{"formula": "ScZr3Ni2", "sg": "Pmc21", "xc": "r2SCAN meta-GGA", "L* (CIELAB colour)": 77, "CIELAB red-green coordinate a*": 3, "color parameter b*": 3, "CIELAB chroma": 4}